Computed values

Mn2VO5 [C2/c] was studied in r²SCAN+U, where its Weiss constant θ equals -0.52 K.
Within r2SCAN, AgTeO₄ [P2₁/c, No. 14] is found to have a Weiss constant θ of -109 K.
Within r²SCAN+U, Cu₂FeSbO₆ [P1, No. 1] is found to have a Weiss constant θ of -62 K.
Within r²SCAN+rVV10, Rb₃CrS₃ [P1̄, No. 2] is found to have a Weiss constant θ of -8.7 K.
AgZnPdF6 [C2/c] was studied in r2SCAN (remark: Some of its fitted couplings may be false, so none of these values can be relied on), where its Weiss constant θ equals 1.3 K.
Within r²SCAN+U+rVV10, TlPbMnCl₅ [C2/c, No. 15] is found to have a Weiss constant θ of -3.9 K.
Within r2SCAN, NiRhCu₂ [C2/m, No. 12] is found to have a Weiss constant θ of 176 K.
NiGa(BO₃)₂ [P1̄, No. 2] was studied in r²SCAN+U, where its Weiss constant θ equals -10 K.
VAlB₄ [P6/mmm, No. 191] was studied in r2SCAN (remark: The state that began with all its spins parallel has lost its moments, and lies 20 meV per spin above this order in r2SCAN, which is far less than parallel spins do in the model. So its spins don't follow the model, and none of these values can be relied on), where its Weiss constant θ equals -431 K and its bandwidth of the spin-wave dispersion equals 386 meV.
Ni₂Rh₆Pt [C2/m, No. 12] was studied in r2SCAN, where its Weiss constant θ equals 320 K.
C₂₈H₂₀CoN₈O₁₂ [C2, No. 5] was studied in r²SCAN+rVV10, where its Weiss constant θ equals -0.23 K.
Within r2SCAN, CeCu₆O₈Br [Fm3̄m, No. 225] is found to have a Weiss constant θ of -114 K.
Ti₃Ge [Pmmn, No. 59] was studied in r2SCAN (remark: With all its spins parallel, the crystal lies 3.6 meV per spin above this order in r2SCAN, which is far less than in the model. So its spins don't follow the model, and none of these values can be relied on), where its Weiss constant θ equals -4.0 K.
Within r2SCAN, HgZnPdF₆ [P3̄1c, No. 163] is found to have a Weiss constant θ of -9.8 K.
Tl₂VF₅ [C2/c, No. 15] was studied in r²SCAN+U, where its Weiss constant θ equals -14 K.
Ca2CrVO7 [Cm] was studied in r²SCAN+U, where its Weiss constant θ equals -0.45 K.
Within r2SCAN, KGdBeF₆ [P2₁/m, No. 11] is found to have a Weiss constant θ of -0.28 K.